intermetallic FePtNi [Amm2] by PBEsol => formation energy -0.15 eV per atom
intermetallic Hf₂Au₆Zn [C2/m] by r2SCAN => field gradient Vzz (Hf) -7.20 ×10²¹ V/m², quadrupole coupling size (Hf) 587 MHz, highest NQR line (Hf) 121 MHz, field gradient Vzz (Zn) 0.91 ×10²¹ V/m², field gradient's asymmetry (Zn) 0.53
baghdadite (ZrCa₃Si₂O₉) by r2SCAN => rms displacement along one axis at 298 K (Ca) 0.085 Å, rms displacement along one axis at 298 K (Zr) 0.066 Å, rms displacement along one axis at 298 K (Si) 0.067 Å, rms displacement along one axis at 298 K (O) 0.095 Å
Li₄NiMn₃P₄O₁₆ [Pm] by r²SCAN+U => energy above hull 3 meV/atom, density 3.56 g/cm³
Nb₂Mn₂₁B₆ (niobium manganese boride) [Fm3̄m] by r2SCAN => field gradient Vzz (Nb) 1.47 ×10²¹ V/m², field gradient's asymmetry (Nb) 0.10, quadrupole coupling size (Nb) 11.4 MHz, highest NQR line (Nb) 1.90 MHz, field gradient Vzz (B) 0.46 ×10²¹ V/m², field gradient's asymmetry (B) 0.28
ZrO₂ (zirconium oxide) [Cmcm] by r2SCAN => bulk modulus 80 GPa; vs experimental value: ZrO2 (ZrO2 type, 7-coordinated, P21/c): bulk modulus 210 GPa
BaAg₂InTe₄ (barium silver indium telluride) [I4̄2m] by r²SCAN+rVV10 => mean Bader charge (Ag) 0.19 e, mean Bader charge (Ba) 1.43 e, mean Bader charge (In) 0.80 e, mean Bader charge (Te) -0.65 e
EuAgAs (europium silver arsenide) [P6₃/mmc] by r2SCAN => interband ε2 (0.5 eV) 15, interband ε2 (0.75 eV) 13, interband ε2 (1 eV) 8.2, interband ε2 (1.25 eV) 5.0, interband ε2 (1.5 eV) 4.0, interband ε2 (2 eV) 6.7
Sr₂CrPaS₆ (strontium chromium protactinium sulfide) [P2₁/c], calculated at 300 K by r2SCAN => lattice thermal conductivity 2.4 W/(m K), isotopically pure lattice thermal conductivity 2.4 W/(m K), lattice thermal conductivity in 100 nm grains 1.6 W/(m K), lattice thermal diffusivity 1.5 mm²/s, isochoric heat capacity 1.64 MJ/(m³ K), heat capacity weighted anharmonic linewidth percent of frequency 2.2
C₃H₁₀Cl₅Hg₂N [P1̄] by HSE06 => theoretical band gap 4.16 eV
ordered ScZr₀.₅Ti₀.₅N₂ [P2/m] by r2SCAN => daylight through a 10 nm film 79 %, width of hyperbolic range 0.00 eV, mean interband ε2 from 800 to 2500 nm 4.3
intermetallic PtAuZn₂ [Pmm2] by r2SCAN => colour CIELAB (L*) 83, colour CIELAB (a*) 3, colour CIELAB (b*) 4, colour CIELAB (C*) 5
intermetallic Y₃TiGa₁₂ [P4/mmm] by r2SCAN => interband ε2 (0.5 eV) 117, interband ε2 (0.75 eV) 48, interband ε2 (1 eV) 30, interband ε2 (1.25 eV) 29, interband ε2 (1.5 eV) 36, interband ε2 (2 eV) 30
Sr₃Cu₄O₈ (strontium copper oxide) [Ibam] by r²SCAN+U => density 5.21 g/cm³, energy above competing phases -17 meV/atom
Bi₇Ta₃O₁₈ (bismuth tantalum oxide) [P1] by r²SCAN shifted to the HSE06 gap + SOC => refractive index at long wavelengths 2.37, electronic permittivity 5.62, refractive index at 589 nm 2.48, birefringence at long wavelengths 0.067, birefringence at 589 nm 0.073, Abbe number 17
Cs₂NaNiCl₆ (cesium sodium nickel chloride) [P3̄m1] by r²SCAN+U+rVV10 => field gradient Vzz (Cl) 17.0 ×10²¹ V/m², field gradient's asymmetry (Cl) 0.08, quadrupole coupling size (Cl) 33.5 MHz, highest NQR line (Cl) 16.8 MHz
Na4CuNCl2 [Immm] by PBEsol => lowest optical phonon at the zone centre (negative if imaginary) 67.31 cm⁻¹
Au(001) on Mo-ended MoB2(0001) (rhombohedral MoB2 structure) by r²SCAN+rVV10 => work of separation 3.74 J/m², work of adhesion (at most twice the metal's surface energy) 2.79 J/m², contact angle 0 degrees, spacing 2.16 Å
Cu₅ZnSb (copper zinc antimonide) [P4/mmm] by r2SCAN => density 8.44 g/cm³
Fm-3m Ag(110) on P-1 HfZrO4(101) [baddeleyite (-101)] by r²SCAN+rVV10 => shortest distance across 2.27 Å, interface dipole 0.40 eV
Sn(100)/MnF₂(101) by r²SCAN+rVV10 with HSE06 band edges (remark: this method failed a lab check: a barrier's change between two metals on one substrate) => electron barrier 2.08 eV, hole barrier 2.73 eV
intermetallic Fe₄Ir [I4/m] by r²SCAN + SOC => magnetic anisotropy constant -4.38 MJ/m³, magnetic anisotropy energy -0.43 meV per magnetic atom, spin magnetisation 2.25 T
Er₂Si₂O₇ [C2/m], (111) slab, top layer O, then ErO by r2SCAN => outer atoms move out from slab middle (O) -0.26 Å
intermetallic Cu₈AuZn₄ [Pmm2] by r2SCAN => states at the Fermi level per eV per atom of its element (Cu 3d) 0.086, states at the Fermi level per eV per atom of its element (Au 5d) 0.096, states at the Fermi level per eV per atom of its element (Zn 3d) 0.007
intermetallic Sc₂CoPd [P4/mmm] by r2SCAN => unscreened plasma energy of free electrons 4.65 eV, least unscreened plasma energy over polarisations 4.25 eV, lowest plasmon 12.23 eV, plasmonic quality −ε1/ε2 at 633 nm 0.19, sunlight absorbed by an opaque piece 46 %, daylight through a 10 nm film 33 %
Mg(HSeO₃)₂·4H₂O [C2/c] by HSE06 => theoretical least direct gap 6.52 eV, theoretical band gap with spin-orbit coupling 6.51 eV
La₆MoO₁₂ (lanthanum molybdenum oxide) [R3̄], (145̄0) slab by r²SCAN+rVV10 => surface energy 1.04 J/m²
C₂₄H₂₄O₂S₆ [P1̄] by r²SCAN+rVV10 shifted to the HSE06 gap => refractive index at 589 nm (at 46° from b) 1.25, refractive index at 589 nm (at 29° from c) 1.60, refractive index at 589 nm (at 58° from b) 2.86
Na₂IrF₆ (sodium iridium fluoride) [P4₂/mnm] by HSE06 => theoretical band gap 2.10 eV
LiCrGeO4 [Imma], temperature: 300 by Boltzmann equation in the hybrid HSE06 => mean width of the phonons, as a share of their frequency, at 300 K by the Boltzmann equation in HSE06 0.80 %, share of the lattice thermal conductivity that is tunnelling between modes at 300 K by the Boltzmann equation in HSE06 1.00 %
TaW2Mo8 [C2/m] by r2SCAN => colour CIELAB (L*) 81, colour CIELAB (a*) 2, colour CIELAB (b*) -1, colour CIELAB (C*) 2
Sc₈AlC₄ (scandium aluminum carbide) [I4/m] by r2SCAN => resistivity times mean free path along worst axis 55.1 ×10⁻¹⁶ Ω m², spin polarisation of current 10 %